{"compound": "Ti2Mo6Al", "space_group": "P-3m1", "method": "DFT (r2SCAN)", "atomic volume [Å3/atom]": 16}
{"compound": "Heusler Cu2TiAl", "method": "DFT (r2SCAN)", "shear modulus G [GPa]": 67.0, "elastic modulus [GPa]": 175, "ν": 0.31, "crystallographic density D_x [g/cc]": 6.27, "B [GPa]": 150, "universal elastic anisotropy (A_U)": 2.2}
{"compound": "monoclinic RbPBr6", "space_group": "C2/m", "system": "under biaxial strain of +3% in the (001) plane", "method": "TPSSh", "calculated lowest direct band-gap energy E_dir [eV]": 1.555}
{"compound": "HZO (HfZrO4)", "space_group": "Pc", "system": "La atom occupying a Zr lattice site next to interstitial H (La_Zr–H_i), alloy in an ordered configuration", "method": "hybrid DFT (HSE06)", "remark": "the host may rearrange around La_Zr–H_i(+2)", "net spin magnetic moment m_s at defect charge +2 [μ_B]": 2}